formula; symmetry; method; bulk modulus [GPa]
KLi3PbO4; P-1; r²SCAN; 67